First-principles data

## triclinic KAgHg2Cl8 (space group #2)
r2SCAN+rVV10 results
electrons per atom (filled shells, K 3p): 6.0
band centre from the valence band top (filled shells, K 3p): -11.34 eV
electrons per atom (filled shells, Ag 4d): 9.3
band centre from the valence band top (filled shells, Ag 4d): -3.83 eV
electrons per atom (filled shells, Hg 5d): 9.9
band centre from the valence band top (filled shells, Hg 5d): -5.29 eV

## InY2Ag (space group P4/mmm)
r2SCAN meta-GGA results
lowest optical phonon at the zone centre (negative if imaginary): 84.38 cm⁻¹

## trigonal HfTiBS (space group #164)
MACE-MPA-0 (machine-learned potential) results
volume: 15 Å³/atom

## rhombohedral BSe (space group #166), under 4 GPa pressure
r2SCAN+D3(BJ) results
hole mass (harmonic mean over directions): 0.439 m_e

## monoclinic Sb3Se4 (space group #12)
r2SCAN+rVV10 results
permittivity at 633 nm (ε1): 9.8
permittivity at 633 nm (ε2): 29

## double perovskite Sr2InReO6
r2SCAN meta-GGA results
electron density of states mass: 1.8 m_e
effective density of conduction states at 300 K: 5.8e+19 per cm³
distance to the next conduction band of its spin: 0.13 eV
distance to the conduction bottom of the other spin: 0.80 eV
hole mass: 3.0 m_e
hole density of states mass: 2.6 m_e

## YSe (100) grown on AlGaAs2 (001) [zincblende (100)]
r2SCAN+rVV10 results
remark: this method failed a lab check: work of separation
work of separation: 1.23 J/m²

## orthorhombic YVS3 (space group #62)
r2SCAN meta-GGA results
mean phonon frequency: 213 cm-1
Debye temperature of the mean phonon frequency: 409 K
widest phonon gap: 0 cm-1
zero point energy: 39.7 meV/atom
isochoric specific heat at 298 K: 0.479 J/(g K)

## triclinic CuMoO4 (space group #2)
r2SCAN meta-GGA results
electron density of states mass: 13 m_e
effective density of conduction states at 300 K: 1.2e+21 per cm³
distance to the next conduction band of its spin: 0.00 eV
hole mass: 15 m_e
hole density of states mass: 12 m_e
effective density of valence states at 300 K: 1.1e+21 per cm³

## orthorhombic Mn3C2 (space group #62)
r2SCAN meta-GGA results
log moment slope with log volume: 1.70
hydrostatic bulk modulus: 176 GPa

## monoclinic Sr2Cu3Al (space group #8)
DFT (PBEsol) results
lowest optical phonon at the zone centre (negative if imaginary): 57.23 cm⁻¹
electron-phonon coupling constant λ: 0.420
electrons' mean free path at 300 K: 4.709 nm

## Fm-3m ScSe(100) on Fm-3m NbN(100)
r2SCAN+rVV10 results
work of separation: 1.35 J/m²
shortest distance across: 2.14 Å
contact potential: -0.156 eV